Computed values

Formula; Space group; Case; Functional; Remark; Result
bixbyite In2O3; Ia-3; C on O's site next to a vacancy of O; HSE; the host may rearrange around C_O–v_O(+4); binding energy Eb for C_{O}[+2] + V_{O}[+2] → (C_{O}-V_{O})[+4] (positive = bound) -0.11 eV
Al1 N1; -; Zr-Mg pair (Zr_{Al}–Mg_{Al}); HSE; -; "binding energy Eb for Fermi energy at the valence band edge (positive = bound) 0.18 eV; binding energy Eb for Fermi energy at mid-gap (positive = bound) 0.62 eV; binding energy Eb for Fermi energy at the conduction band edge (positive = bound) -0.19 eV; binding energy Eb for neutral pair from neutral constituents (positive = bound) 4.54 eV"
zinc-blende SiGe; -; F-vacancy pair (F_{i}–V_{Ge}), an ordered alloy; r²SCAN; "v_Ge–F_i can rearrange into a lower defect; v_Ge(-1) can rearrange into a lower defect; F_i can rearrange into a lower defect"; binding energy Eb for V_{Ge}[-1] + F_{i}[-1] → (V_{Ge}-F_{i})[-2] (positive = bound) 2.32 eV
Hf1 O4 Zr1; Pc; vacancy-F pair (V_{O}–F_{O}), an ordered alloy; HSE; -; "binding energy Eb for Fermi level at the host's own trapped hole's level (positive = bound) -0.24 eV; binding energy Eb for Fermi energy at mid-gap (positive = bound) -0.24 eV; binding energy Eb for Fermi energy at the conduction band edge (positive = bound) 0.80 eV; binding energy Eb for neutral pair from neutral constituents (positive = bound) 0.37 eV"
rutile TiO2; -; Ga-Al pair (Ga_{Ti}–Al_{Ti}); HSE; "sensitive to the host's soft mode; the host may rearrange around Al_Ti–Ga_Ti(+1)"; binding energy Eb for Al_{Ti}[+1] + Ga_{Ti}[0] → (Al_{Ti}-Ga_{Ti})[+1] (positive = bound) 0.62 eV
monoclinic HfO2; P2_1/c; Sc-Nb pair (Sc_{Hf}–Nb_{Hf}); HSE; -; "binding energy Eb for Fermi energy at mid-gap (positive = bound) 0.30 eV; binding energy Eb for Fermi energy at the conduction band edge (positive = bound) -0.17 eV; binding energy Eb for neutral pair from neutral constituents (positive = bound) 3.49 eV"
alpha-Al2O3; -; Ti-Ca pair (Ti_{Al}–Ca_{Al}); PBE0; -; "binding energy Eb for Ca_{Al}[+1] + Ti_{Al}[+1] → (Ca_{Al}-Ti_{Al})[+2] (positive = bound) 0.04 eV; binding energy Eb for Ca_{Al}[0] + Ti_{Al}[+1] → (Ca_{Al}-Ti_{Al})[+1] (positive = bound) 0.36 eV; binding energy Eb for Ca_{Al}[-1] + Ti_{Al}[+1] → (Ca_{Al}-Ti_{Al})[0] (positive = bound) 0.68 eV; binding energy Eb for Ca_{Al}[-1] + Ti_{Al}[0] → (Ca_{Al}-Ti_{Al})[-1] (positive = bound) 0.13 eV; binding energy Eb for Ca_{Al}[-1] + Ti_{Al}[-1] → (Ca_{Al}-Ti_{Al})[-2] (positive = bound) -0.35 eV"
4H-SiC; -; Ti-P pair (Ti_{Si}–P_{C}); r²SCAN; -; "binding energy Eb for P_{C}[+1] + Ti_{Si}[0] → (P_{C}-Ti_{Si})[+1] (positive = bound) 0.46 eV; binding energy Eb for P_{C}[+1] + Ti_{Si}[-1] → (P_{C}-Ti_{Si})[0] (positive = bound) 1.17 eV"
β-Ga2O3; C2/m; C on O's site next to Sn on Ga's site; r²SCAN; C_O–Sn_Ga(+5) may not be converged; binding energy Eb for C_{O}[+4] + Sn_{Ga}[+1] → (C_{O}-Sn_{Ga})[+5] (positive = bound) -0.97 eV
rutile GeO2; -; vacancy-F pair (V_{Ge}–F_{O}); HSE; "F_O–v_Ge can rearrange into a lower defect; v_Ge(-4) may not be converged; v_Ge can rearrange into a lower defect"; binding energy Eb for F_{O}[+1] + V_{Ge}[-4] → (F_{O}-V_{Ge})[-3] (positive = bound) 2.70 eV
Ga1 N1; -; S-Al pair (S_{N}–Al_{Ga}); HSE; -; binding energy Eb for Al_{Ga}[0] + S_{N}[+1] → (Al_{Ga}-S_{N})[+1] (positive = bound) -0.07 eV
diamond (C); -; P-Mg pair (P_{C}–Mg_{C}); r²SCAN; -; "binding energy Eb for Mg_{C}[0] + P_{C}[+1] → (Mg_{C}-P_{C})[+1] (positive = bound) 1.55 eV; binding energy Eb for Mg_{C}[-1] + P_{C}[+1] → (Mg_{C}-P_{C})[0] (positive = bound) 1.51 eV; binding energy Eb for Mg_{C}[-2] + P_{C}[+1] → (Mg_{C}-P_{C})[-1] (positive = bound) 1.40 eV"